{"formula": "LaCo₉Si₄", "sg": "I4/mcm, No. 140", "xc": "r2SCAN", "spin-spiral energy gain over the lowest collinear state [meV per magnetic atom]": 0.0, "canting angle from collinear alignment of the spin spiral's closest spins that rotate relative to each other [deg]": 0.00, "turn angle per unit length of the magnetic spiral [° per nm]": 0}
{"formula": "Tl₅Y₃S₁₂", "sg": "C2/m, No. 12", "xc": "r2SCAN", "spin-spiral energy gain over the lowest collinear state [meV per magnetic atom]": 0.0, "turn angle per unit length of the magnetic spiral [° per nm]": 0, "canting angle from collinear alignment of the spin spiral's closest spins that rotate relative to each other [deg]": 0.00}